SrGa₄Al₂ (Immm, no. 71); r²SCAN; magnitude of CQ(Al): 11.0 MHz; frequency of the uppermost Al NQR line: 3.09 MHz
Hf₃Ti₂In (Cmmm, no. 65); r²SCAN; EFG Vzz (Ti): 0.54 ×10²¹ V/m²; EFG asymmetry parameter η at the Ti site: 0.70; magnitude of CQ(Ti): 3.23 MHz; frequency of the uppermost Ti NQR line: 0.656 MHz; EFG Vzz (In): 2.63 ×10²¹ V/m²; EFG asymmetry parameter η at the In site: 0.48
TiNbIn (C2/m); r²SCAN; unscreened intraband plasma energy: 3.06 eV; lowest of the three principal unscreened plasma energies: 2.32 eV; lowest plasmon excitation energy: 16.00 eV; solar energy absorption of an opaque layer: 44 %; daylight transmission at 10 nm thickness: 19 %; spectral extent of optical hyperbolicity: 0.00 eV
Ba3SrLa8F32 (Cm), no spin; PBE0; ΔHf: -4.27 eV/atom
MgZn₂S₃ (Cmc2₁, no. 36), mobile holes (h⁺); r2SCAN + spin-orbit coupling; thermopower at 900 K for a doping level of 1e+18 cm⁻³: 760 μV K⁻¹; thermopower at 900 K for a doping level of 1e+19 cm⁻³: 562 μV K⁻¹; thermopower at 900 K for a doping level of 1e+20 cm⁻³: 365 μV K⁻¹; thermopower at 900 K for a doping level of 1e+21 cm⁻³: 177 μV K⁻¹
MnCu₆Au₂ (C2/m, no. 12); r²SCAN; worst-axis resistivity scaling figure of merit ρ0 × λ: 13.6 ×10⁻¹⁶ Ω m²
bixbyite In₂O₃ (Ia3̄, no. 206), (Mg_In + Al_In) complex; PBE0 (remark: the host may rearrange around Al_In–Mg_In(+2); the host may rearrange around Mg_In(+1)); pairing energy for Al_In (q = +1) + Mg_In (q = +1) -> (Al_In–Mg_In) (q = +2) (energy cost of separating the pair): 0.08 eV
MgRh₂O₄(100) grown on PbZrO₃(001); r2SCAN+rVV10; work of separation W_sep: 1.96 J/m²; shortest nearest-neighbour distance across the interface: 1.94 Å; potential step due to the interface dipole: 0.20 eV
Ba2Mn2OSe2F2 (I4/mmm); r²SCAN; shear modulus G: 33.5 GPa; modulus of elasticity: 85.7 GPa; negative ratio of transverse to axial strain: 0.28; density: 5.54 g/cm^3; bulk modulus under hydrostatic loading: 62.2 GPa; AU: 0.46
cubic CsSrCl3 (Pm-3m), electrons; r2SCAN + spin-orbit coupling; thermopower at 900 K for a doping level of 1e+18 cm⁻³: -526 μV K⁻¹; thermopower at 900 K for a doping level of 1e+19 cm⁻³: -330 μV K⁻¹; thermopower at 900 K for a doping level of 1e+20 cm⁻³: -150 μV K⁻¹
Ca₃AlN₃ (P2₁/c, no. 14), evaluated at temperature T = 300 K; r²SCAN; cubic-to-harmonic force ratio in percent at classical thermal displacements: 14; four-phonon share of heat-carrying phonon scattering in per cent: 10; percentage of lattice thermal conductivity from wave-like tunnelling: 21
Tb₃NiGe₂ (Pnma, no. 62); r²SCAN; Ni–Ge nearest-neighbor distance: 2.50 Å; Tb–Ni nearest-neighbor distance: 2.81 Å
Sc₅FeSe₆ (P3̄1m, no. 162); GGA-PBEsol (remark: not the ground state); lowest q = 0 optical phonon frequency ν_opt (minus sign if imaginary): -43.24 cm⁻¹
Sc3Ga2Ge3 (I4cm); r²SCAN; single-crystal elastic constant C11: 157 GPa; single-crystal elastic constant C12: 54.9 GPa; single-crystal elastic constant C13: 44.7 GPa; single-crystal elastic constant C33: 166 GPa; single-crystal elastic constant C44: 35.1 GPa; single-crystal elastic constant C66: 30.3 GPa
C11H15N3O6 (P-1); r2SCAN+rVV10; calculated smallest direct gap: 1.79 eV
In₂Ti₂O₇ (C2/m, no. 12), Inᵢ, under the most favorable growth conditions for the defect; r2SCAN with HSE06 band edges; formation energy in the +3 charge state with the Fermi level at the valence band maximum: -6.94 eV; formation energy in the +2 charge state with the Fermi level at the valence band maximum: -3.36 eV; formation energy in the +1 charge state with the Fermi level at the valence band maximum: -0.30 eV; formation energy in the 0 charge state with the Fermi level at the valence band maximum: 3.86 eV; formation energy in the -1 charge state with the Fermi level at the valence band maximum: 8.07 eV
YWC₂ (Pnma, no. 62); r²SCAN; spectral width of the hyperbolic region: 0.00 eV; chroma in the L*a*b* color space: 3; L* colour parameter: 74; a* (+ red, − green): 1; b* value: 3; lowest principal plasma energy: 2.40 eV
PoO₂ (Fm3̄m, no. 225), Poᵢ; r2SCAN with HSE06 band edges; ZPL of the conduction-band-to-defect transition (initial charge state +5): 1.65 eV; relaxation energy for electron capture in charge state +5: 0.20 eV; free-to-bound emission peak (radiative electron capture, initial q = +5): 1.45 eV; 300 K emission peak width (FWHM) for capture of a CBM electron by the +5 charge state: 0.37 eV
Cs₂PbTe₂ (Ibam, no. 72); PBEsol+D3(BJ) (remark: doubtful); electron effective mass: 1.04 mₑ
Na₃Cr₂PuS₆ (C2/m, no. 12); r²SCAN; occupied S 3p band center relative to the valence band maximum: -3.49 eV
CuInCl₄ (I4̄, no. 82); r2SCAN+rVV10; electron effective mass: 0.49 mₑ
PtGeS (Pca2₁, no. 29); r²SCAN; mean Pt Bader volume: 19.3 Å³; mean Ge Bader volume: 13.9 Å³; mean S Bader volume: 18.1 Å³
Cr₂Ti₅O₁₃ (P1̄, no. 2); r2SCAN+U; me* at 8° from the (010) plane normal: 0.84 mₑ; electron effective mass along a direction 5° from [100]: 3.4 mₑ
SrLa₂Fe₂O₇ (I4mm, no. 107); r2SCAN+U and HSE06; piezoelectric stress coefficient e33 maximized over crystal orientation: 2.09 C m⁻²; largest longitudinal piezoelectric modulus d: 10.8 pC/N; maximum piezoelectric strain constant in shear: 11.4 pC/N; absolute value of the hydrostatic piezoelectric modulus dh: 3.8 pC/N; largest longitudinal piezoelectric voltage constant: 35.6 mV m/N; max. coupling kt²: 5.5 %